DFT results

Co on Nb's site in CoNbO4 (space group C2/m) was studied in r²SCAN with HSE06 band edges, where its number of unpaired electrons (q = -1) equals 5 and its number of unpaired electrons (q = -2) equals 4.
A Na-on-Ba antisite defect in Ba4NaO12Sb3 (space group Im-3m) was studied in r²SCAN with HSE06 band edges (remark: further charges may be stable), where its number of unpaired electrons (q = 0) equals 1 and its number of unpaired electrons (q = -1) equals 0.00.
Within r²SCAN with HSE06 band edges, a Nb monovacancy in potassium triniobate (KNb3O8) (space group Cmcm) (crystallographic site 4c, frac. coords. [0, 0.76, 0.25]) is found to have a number of unpaired electrons (q = -3) of 0.00 and a number of unpaired electrons (q = -5) of 0.00.
Within r²SCAN+rVV10 with HSE06 band edges, a Nb atom occupying a Ti lattice site in O8Pb2Ti3 (space group C2/m) (4h site at (0, 0.26, 0.5)) is found to have a number of unpaired electrons (q = +1) of 0.00 and a number of unpaired electrons (q = 0) of 1.
Within r²SCAN with HSE06 band edges, Mg on Te's site in Mg3TeO6 (space group R3) (remark: further charges may be stable) is found to have a number of unpaired electrons (q = -2) of 2, a number of unpaired electrons (q = -3) of 1 and a number of unpaired electrons (q = -4) of 0.00.
Within r²SCAN with HSE06 band edges, a native O interstitial in MgO4Sb2 (space group P4_2/mbc) is found to have a number of unpaired electrons (q = +2) of 0.00, a number of unpaired electrons (q = 0) of 0.00, a number of unpaired electrons (q = -1) of 1 and a number of unpaired electrons (q = -2) of 0.00.
Within r²SCAN with HSE06 band edges, a Mg monovacancy in BeMgP4Si2 (space group I-4) (remark: further charges may be stable) is found to have a number of unpaired electrons (q = +4) of 0.00, a number of unpaired electrons (q = +3) of 1, a number of unpaired electrons (q = +2) of 0.00, a number of unpaired electrons (q = -1) of 1 and a number of unpaired electrons (q = -2) of 0.00.
Within r²SCAN with HSE06 band edges, an O atom occupying a P lattice site in BNa3P2 (space group P2_1/c) (on the 4e position, fractional coordinates 0.0, 0.72, 0.36) is found to have a number of unpaired electrons (q = +1) of 0.00, a number of unpaired electrons (q = 0) of 1 and a number of unpaired electrons (q = -1) of 0.00.
A native Se interstitial in In2SeTe2 (space group Cc) was studied in r²SCAN+rVV10 with HSE06 band edges, where its number of unpaired electrons (q = +2) equals 0.00, its number of unpaired electrons (q = +1) equals 1 and its number of unpaired electrons (q = 0) equals 0.00.
A B atom occupying a Ge lattice site in Ba2Ge (space group Pnma) was studied in r²SCAN with HSE06 band edges (remark: further charges may be stable), where its number of unpaired electrons (q = +2) equals 1.
A B monovacancy in BCuSe2 (space group Pna2_1) was studied in r²SCAN with HSE06 band edges, where its number of unpaired electrons (q = 0) equals 1, its number of unpaired electrons (q = -2) equals 1 and its number of unpaired electrons (q = -3) equals 0.00.
A N atom occupying an O lattice site in devitrite (Ca3Na2O16Si6) (Wyckoff site 2i, x = 0.28, y = 0.02, z = 0.54) was studied in r²SCAN with HSE06 band edges, where its number of unpaired electrons (q = 0) equals 1 and its number of unpaired electrons (q = -1) equals 0.00.